Calculated properties

## Mg2Ga13 (No. 166)
r2SCAN results
E above hull: 101 meV atom⁻¹
cohesive energy of the solid: 2.65 eV/atom
density of states at the Fermi level: 0.40 per eV per atom
bare electronic specific heat coefficient γ: 14.1 mJ/(mol K²)
ρ: 5.41 g cm⁻³

## MgPdZnIn (No. 47)
r2SCAN results
E above hull: 115 meV atom⁻¹
cohesive energy of the solid: 2.77 eV/atom
density of states at the Fermi level: 0.29 per eV per atom
bare electronic specific heat coefficient γ: 2.72 mJ/(mol K²)
ρ: 7.54 g cm⁻³

## KCu2F8 (No. 97)
r2SCAN results
E above hull: 142 meV atom⁻¹
cohesive energy of the solid: 3.10 eV/atom
density of states at the Fermi level: 0.94 per eV per atom
bare electronic specific heat coefficient γ: 24.4 mJ/(mol K²)
ρ: 3.02 g cm⁻³

## Rh5Ga2Si (No. 55)
r2SCAN results
E above hull: 0.0 meV atom⁻¹
cohesive energy of the solid: 5.37 eV/atom
density of states at the Fermi level: 0.42 per eV per atom
bare electronic specific heat coefficient γ: 7.84 mJ/(mol K²)
ρ: 10.52 g cm⁻³

## Ba5AgZn4 (No. 123)
r2SCAN results
E above hull: 35 meV atom⁻¹
cohesive energy of the solid: 2.07 eV/atom
density of states at the Fermi level: 0.89 per eV per atom
bare electronic specific heat coefficient γ: 21.0 mJ/(mol K²)
ρ: 5.15 g cm⁻³

## Nb2V3Al (No. 194)
r2SCAN results
E above hull: 77 meV atom⁻¹
cohesive energy of the solid: 5.24 eV/atom
density of states at the Fermi level: 1.01 per eV per atom
bare electronic specific heat coefficient γ: 14.34 mJ/(mol K²)
ρ: 6.67 g cm⁻³

## SrPdGa6 (P4/mmm)
r2SCAN results
E above hull: 0.0 meV atom⁻¹
cohesive energy of the solid: 3.35 eV/atom
density of states at the Fermi level: 0.26 per eV per atom
bare electronic specific heat coefficient γ: 4.88 mJ/(mol K²)
ρ: 6.56 g cm⁻³

## Nb3Mn8Ga (P3m1)
r2SCAN results
E above hull: 66 meV atom⁻¹
cohesive energy of the solid: 4.04 eV/atom
density of states at the Fermi level: 0.76 per eV per atom
bare electronic specific heat coefficient γ: 21.6 mJ/(mol K²)
ρ: 7.62 g cm⁻³

## Y6MgIn5 (No. 65)
r2SCAN results
E above hull: 31 meV atom⁻¹
cohesive energy of the solid: 3.76 eV/atom
density of states at the Fermi level: 0.47 per eV per atom
bare electronic specific heat coefficient γ: 13.4 mJ/(mol K²)
ρ: 5.91 g cm⁻³

## Mg14MnBi (No. 187)
r2SCAN results
E above hull: 57 meV atom⁻¹
cohesive energy of the solid: 1.84 eV/atom
density of states at the Fermi level: 0.42 per eV per atom
bare electronic specific heat coefficient γ: 15.8 mJ/(mol K²)
ρ: 2.80 g cm⁻³
E_form (SOC): 0.011 eV/atom

## Sr2MgAu3Sb4 (No. 115)
r2SCAN+rVV10 results
E above hull: 115 meV atom⁻¹
cohesive energy of the solid: 3.46 eV/atom
density of states at the Fermi level: 0.14 per eV per atom
bare electronic specific heat coefficient γ: 3.2 mJ/(mol K²)
ρ: 8.16 g cm⁻³
E_form (SOC): -0.626 eV/atom

## Li2PdCl5 (No. 63)
r2SCAN+rVV10 results
E above hull: 37 meV atom⁻¹
cohesive energy of the solid: 3.15 eV/atom
density of states at the Fermi level: 0.07 per eV per atom
bare electronic specific heat coefficient γ: 1.36 mJ/(mol K²)
ρ: 2.88 g cm⁻³

## Ir4Zn5 (I4/mmm)
r2SCAN results
E above hull: 96 meV atom⁻¹
cohesive energy of the solid: 4.15 eV/atom
density of states at the Fermi level: 0.53 per eV per atom
bare electronic specific heat coefficient γ: 11.25 mJ/(mol K²)
ρ: 14.7 g cm⁻³
E_form (SOC): -0.156 eV/atom

## Ti2NbAuC (P4/mmm)
r2SCAN results
E above hull: 75 meV atom⁻¹
cohesive energy of the solid: 5.93 eV/atom
density of states at the Fermi level: 0.77 per eV per atom
bare electronic specific heat coefficient γ: 9.05 mJ/(mol K²)
ρ: 8.85 g cm⁻³
E_form (SOC): -0.579 eV/atom

## La6Si2SbTe3 (No. 12)
r2SCAN+rVV10 results
E above hull: 9 meV atom⁻¹
cohesive energy of the solid: 5.27 eV/atom
density of states at the Fermi level: 0.24 per eV per atom
bare electronic specific heat coefficient γ: 6.7 mJ/(mol K²)
ρ: 5.83 g cm⁻³
E_form (SOC): -1.497 eV/atom

## ordered Ag7In0.5Al0.5 (No. 38)
r2SCAN results
E above hull: 27 meV atom⁻¹
cohesive energy of the solid: 2.89 eV/atom
density of states at the Fermi level: 0.27 per eV per atom
bare electronic specific heat coefficient γ: 5.20 mJ/(mol K²)
ρ: 9.83 g cm⁻³

## LiPaNi4 (F-43m)
r2SCAN results
E above hull: 0.0 meV atom⁻¹
cohesive energy of the solid: 4.77 eV/atom
density of states at the Fermi level: 0.27 per eV per atom
bare electronic specific heat coefficient γ: 3.84 mJ/(mol K²)
ρ: 9.86 g cm⁻³
E_form (SOC): -0.364 eV/atom

## Ti3AgN (No. 63)
r2SCAN results
E above hull: 58 meV atom⁻¹
cohesive energy of the solid: 5.18 eV/atom
density of states at the Fermi level: 0.78 per eV per atom
bare electronic specific heat coefficient γ: 9.15 mJ/(mol K²)
ρ: 6.19 g cm⁻³

## Nb4AlC2 (No. 63)
r2SCAN results
E above hull: 46 meV atom⁻¹
cohesive energy of the solid: 6.91 eV/atom
density of states at the Fermi level: 0.41 per eV per atom
bare electronic specific heat coefficient γ: 6.79 mJ/(mol K²)
ρ: 7.14 g cm⁻³

## LaPdPO (No. 129)
r2SCAN results
E above hull: 15 meV atom⁻¹
cohesive energy of the solid: 5.66 eV/atom
density of states at the Fermi level: 0.34 per eV per atom
bare electronic specific heat coefficient γ: 3.20 mJ/(mol K²)
ρ: 6.76 g cm⁻³

## Sc2MoRh9 (No. 123)
r2SCAN results
E above hull: 15 meV atom⁻¹
cohesive energy of the solid: 5.74 eV/atom
density of states at the Fermi level: 0.89 per eV per atom
bare electronic specific heat coefficient γ: 25.2 mJ/(mol K²)
ρ: 10.58 g cm⁻³

## Y2Pt4ZnSn3 (No. 115)
r2SCAN results
E above hull: 123 meV atom⁻¹
cohesive energy of the solid: 5.06 eV/atom
density of states at the Fermi level: 0.48 per eV per atom
bare electronic specific heat coefficient γ: 11.3 mJ/(mol K²)
ρ: 11.03 g cm⁻³
E_form (SOC): -0.811 eV/atom

## ScTi2N3 (No. 71)
r2SCAN results
E above hull: 18 meV atom⁻¹
cohesive energy of the solid: 6.63 eV/atom
density of states at the Fermi level: 0.34 per eV per atom
bare electronic specific heat coefficient γ: 4.86 mJ/(mol K²)
ρ: 5.05 g cm⁻³

## Ca3YPt8 (No. 160)
r2SCAN results
E above hull: 14 meV atom⁻¹
cohesive energy of the solid: 5.71 eV/atom
density of states at the Fermi level: 0.87 per eV per atom
bare electronic specific heat coefficient γ: 24.7 mJ/(mol K²)
ρ: 13.12 g cm⁻³
E_form (SOC): -1.040 eV/atom